Simulation summary

* α-Co [P63/mmc, no. 194], Nb in dilute solid solution: r2SCAN heat of solution of niobium on the cobalt sublattice 0.77 eV, E_sol(Nb_Co) at the solubility limit 1.03 eV, misfit volume of substitutional niobium on the cobalt sublattice 6.6 Å3